orthorhombic carbon dioxide (Pbcn, No. 60)
functional: MACE-MPA-0 (machine-learned potential)
remark: doubtful: it includes the strain energy of another functional's geometry
energy difference ΔE with respect to the Pa3̄ phase: -0.95 meV per atom